Within PBEsol, TiMo₂ (#227) is found to have a cell volume of 394.6 Å³ and a number of atoms in the cell of 24. Within r2SCAN, Na₂GeMoN₄ (#82) is found to have a conventional cell volume of 226.2 Å³ and a number of formula units Z of 2. La₂SeSPo (#8) was studied in PET-MAD-S 1.6+D3(BJ) (machine-learned potential), where its unit cell volume (10 atoms) equals 315.0 Å³. Within r2SCAN, ordered Cu₂Cd₀.₅Zn₀.₅O₄ (#216) is found to have a volume of the unit cell (56 atoms) of 598.1 Å³ and a volume per atom of 10.68 Å³. Ba2PBr (R-3m) was studied in r2SCAN+rVV10, where its cell volume (hexagonal axes) equals 442.1 Å³, its number of atoms in the cell equals 12 and its volume per atom equals 36.84 Å³. Zr₂BeAs (#11) was studied in r2SCAN, where its cell volume (8 atoms) equals 136.2 Å³ and its volume per atom equals 17.02 Å³. Nb3Fe (Fm-3m) was studied in r2SCAN (remark: doubtful: a missing or small moment may come from starting with too little spin, or none), where its unit cell volume equals 253.2 Å³ and its number of atoms in the cell equals 16. Within PBE, ordered Cs₀.₂Li₀.₈Cl (#65) is found to have a volume of the conventional unit cell (20 atoms) of 462.4 Å³. Within PBEsol, LuF₃ (lutetium fluoride) (#221) is found to have a unit cell volume (Z = 1) of 77.66 Å³. Within r2SCAN, MoW₅Ru₂C₂N₂ (#5) is found to have a volume of the unit cell of 290.8 Å³, a number of formula units Z of 2 and a volume per atom of 12.12 Å³. Within r2SCAN+rVV10, SnMoN (#147) is found to have a unit cell volume of 1431 Å³ and a number of atoms in the cell of 72. Within HSE06, Rb₂Cd₂OSe₂ (#2) is found to have a unit cell volume of 194.2 Å³ and a number of atoms in the cell of 7. LaTiNi₂Ge₂ (#164) was studied in LDA, where its cell volume (6 atoms) equals 99.23 Å³ and its volume per atom equals 16.54 Å³. Within r2SCAN, Sc₂RuCu (#225) is found to have a unit cell volume (Z = 4) of 264.5 Å³. Within rVV10, h-lutetium manganite (#185) is found to have a cell volume (30 atoms) of 367.5 Å³. BaSr₂Ti₃O₉ (#164) was studied in r2SCAN, where its unit cell volume equals 183.1 Å³, its number of atoms in the cell equals 15 and its volume per atom equals 12.20 Å³. Within r2SCAN, Ba₂LaAu (#99) is found to have a cell volume (4 atoms) of 172.4 Å³. Within r2SCAN, Pb3Sn2Se4Te (R3m) is found to have a volume of the unit cell (hexagonal axes) of 892.3 Å³ and a number of formula units Z of 3. Within revTPSS, HfAgZn (#129) is found to have a cell volume (Z = 2) of 103.0 Å³. hexagonal LiBeSb was studied in HSE06+D3, where its volume of the unit cell equals 93.30 Å³ and its number of atoms in the cell equals 6. KFe₃OF₈ (#123) was studied in r2SCAN+U, where its volume of the unit cell equals 178.6 Å³, its number of formula units Z equals 1 and its volume per atom equals 13.74 Å³. Within PBEsol, KLuO₂ (#166) is found to have a conventional cell volume (hexagonal axes, 12 atoms) of 180.8 Å³ and a volume per atom of 15.06 Å³. Within rev-vdW-DF2, ordered NbSnTe₁.₅S₁.₅Se (#8) is found to have a unit cell volume (24 atoms) of 626.7 Å³. Within PBE, CaSb₂ (calcium diantimonide) (#11) is found to have a conventional cell volume (Z = 2) of 172.7 Å³.